Calculated properties

Within r²SCAN+U, Ra4CoRe2O12 (R-3m) is found to have a valence-band hole effective mass within the ab plane of 2.2 mₑ.

Within r2SCAN, protoenstatite (magnesium metasilicate) is found to have a c-axis hole effective mass of 2.1 mₑ, an a-axis hole effective mass of 8.3 mₑ and a hole mass along the b-axis of 20 mₑ.

ZrTi2O6 (Cm) was studied in r2SCAN, where its valence-band hole effective mass at an angle of 23° to the reciprocal axis c* equals 2.2 mₑ, its hole mass along the b-axis equals 5.5 mₑ and its effective hole mass along a direction 23° from the a axis equals 6.9 mₑ.

Within r²SCAN+rVV10, AgPuBr5 (C2/c) is found to have a m* of holes at 4° from the c-axis of 6.8 mₑ, a hole mass along the b-axis of 13 mₑ and an effective hole mass along a direction tilted 4° from the normal to the b–c plane of 14 mₑ.

Within r2SCAN, MgAlF5 (C2/c) is found to have an effective hole mass mh along the reciprocal axis a* of 2.6 mₑ, a hole mass along the b-axis of 3.8 mₑ and a c-axis hole effective mass of 12 mₑ.

K2ZnSiTe4 (I-42m) was studied in r²SCAN+rVV10, where its valence-band hole effective mass within the ab plane equals 0.60 mₑ and its c-axis hole effective mass equals 0.87 mₑ.

TlAgI2 (I4/mcm) was studied in r²SCAN+rVV10, where its valence-band hole effective mass within the ab plane equals 1.0 mₑ and its c-axis hole effective mass equals 0.62 mₑ.

Within r²SCAN+rVV10, K2PdAs2 (Cmcm) is found to have a c-axis hole effective mass of 0.30 mₑ, a hole mass along the b-axis of 13 mₑ and an a-axis hole effective mass of 25 mₑ.

Within r²SCAN+rVV10, C30H30O4 (P-1) is found to have a c-axis hole effective mass of 0.90 mₑ and an effective hole mass along a direction 8° from the a axis of 17 mₑ.

Within r²SCAN+rVV10, FrKS (P4/nmm) is found to have a valence-band hole effective mass within the ab plane of 2.0 mₑ and a c-axis hole effective mass of 3.5 mₑ.

Sr3GeAs4 (Pnma) was studied in r²SCAN+rVV10, where its hole mass along the b-axis equals 0.14 mₑ, its c-axis hole effective mass equals 0.73 mₑ and its a-axis hole effective mass equals 1.8 mₑ.

Within r²SCAN+rVV10, Rb2SrZn2Se4 (C2/m) is found to have a hole mass along the b-axis of 0.35 mₑ, an effective hole mass along the ab-plane normal of 4.6 mₑ and an a-axis hole effective mass of 12 mₑ.